Calculated properties

We ran r2SCAN on the neutral Ca vacancy (VCa) in Ba3Ca2Si2N6 [C2/c, No. 15] (Ca-rich) and found that its formation enthalpy is 5.2 eV. When the neutral Te vacancy (VTe) in Y4C2Te [P2_1/m, No. 11] (28-atom supercell, elemental reference states) is calculated with LDA (remark: doubtful: it includes the strain energy of another functional's geometry), the formation enthalpy is 4.3 eV. When a neutral Au-on-Zn antisite (site 3 of 3) in Y2Au4Zn5 [Fmmm] (33-atom cell, from the pure elements) is calculated with PBEsol, the formation enthalpy is 0.3 eV. We ran PBEsol on neutral Mg on the Zr site (MgZr) (6-fold site) in MgZr3C2 [P6_3/mmc, No. 194] (36-atom supercell, elemental reference states) and found that its formation enthalpy is 3.5 eV. We ran HSE06 on a neutral Xe interstitial in Sr2CaIr [Pnma] (32-atom cell, from the pure elements) (remark: doubtful: it includes the strain energy of another functional's geometry) and found that its formation enthalpy is 3.5 eV. We ran r2SCAN on the neutral Ga vacancy (VGa) in Ca2Pd2Ga [C2/c, No. 15] (Ga-rich) and found that its formation enthalpy is 2.4 eV. We ran r2SCAN on a neutral Ni vacancy in TmNiC2 [Amm2] (Ni-rich) and found that its formation enthalpy is 1.9 eV. When the neutral O vacancy (VO) in Cu2MgO4 [I4_1/a, No. 88] (O-rich) is calculated with r2SCAN, the formation enthalpy is 1.8 eV.